Computed values

Crystal; Space group; Functional; Net moment per formula unit [μB]
HfOsReTa; Pnma, no. 62; PBE; 0.00
CrF₆LiV; P4₂nm, no. 102; r2SCAN+U; 6.00